Calculated properties

According to r2SCAN meta-GGA, C40 TaGe$_2$ has a unit cell volume (9 atoms) of 144.4 Å³.
At the r²SCAN+rVV10 level, NH$_4$HS$_2$O$_7$ (space group P2$_1$/c) shows a unit cell volume (60 atoms) of 617.4 Å³.